Simulation summary

1. KTl3Zn2F8 [P-3m1]: DFT (r2SCAN) energy above the convex hull 94 meV atom⁻¹, cohesion energy 3.52 eV atom⁻¹, theoretical density 5.90 g cm⁻³, DFT+SOC formation energy -2.257 eV atom⁻¹
2. Ag2SnGeBr6 [No. 146]: r2SCAN+rVV10 energy above the convex hull 37 meV atom⁻¹, cohesion energy 2.83 eV atom⁻¹, theoretical density 4.86 g cm⁻³, DFT+SOC formation energy -0.549 eV atom⁻¹
3. Tl2CuNiF6 [P4/mmm]: r2SCAN+U energy above the convex hull 22 meV atom⁻¹, theoretical density 7.77 g cm⁻³, DFT+SOC formation energy -1.995 eV atom⁻¹
4. Rb2MnSnI6 [No. 148]: r2SCAN+U+rVV10 energy above the convex hull 40 meV atom⁻¹, theoretical density 4.46 g cm⁻³, DFT+SOC formation energy -1.056 eV atom⁻¹